Q: What does r²SCAN+rVV10 give for CsLaZn2Cl8 (space group #148)?
A: The cell volume (hexagonal axes, Z = 3) is 1012 Å³ and the volume per atom is 28.12 Å³.

Q: What does r²SCAN give for SrN3I (space group #11)?
A: The unit cell volume (Z = 2) is 206.6 Å³.

Q: What does SevenNet-0 (machine-learned potential) give for Na5FBr4 (space group I4/mmm)?
A: The cell volume V (20 atoms) is 538.6 Å³.

Task: estimate the rVV10 result for PtIn (space group #221).
Answer: cell volume (Z = 1) 37.77 Å³ and volume per atom 18.89 Å³

Q: What does PBE give for In4Ga2N3As3 (space group Cm)?
A: The cell volume V (Z = 2) is 488.0 Å³.

Task: estimate the PBEsol result for Te3Se (space group #229).
Answer: volume of the unit cell 230.7 Å³ and number of formula units Z 2

Q: What does PBEsol give for Ti2ReIr2CoAl2 (space group P-4m2)?
A: The cell volume (Z = 1) is 109.0 Å³.

Q: What does PBEsol give for Sr4SbBr5 (space group #12)?
A: The unit-cell volume is 743.2 Å³, the number of formula units Z is 2 and the volume per atom is 37.16 Å³.

Task: estimate the MACE-MPA-0 (machine-learned potential) result for CoCuAl4 (space group #12).
Answer: unit cell volume 162.2 Å³, number of formula units Z 2 and volume per atom 13.51 Å³

Task: estimate the PET-OMat-S+D3(BJ) (machine-learned potential) result for cuprous bromide-IV.
Answer: volume of the unit cell (4 atoms) 82.01 Å³ and volume per atom 20.50 Å³

Task: estimate the GFN1-xTB (tight binding) result for titanium (space group #225).
Answer: conventional cell volume (4 atoms) 73.19 Å³

Task: estimate the r²SCAN+D3(BJ) result for PtTe2 (space group P-3m1).
Answer: unit cell volume 74.01 Å³, number of atoms in the cell 3 and volume per atom 24.67 Å³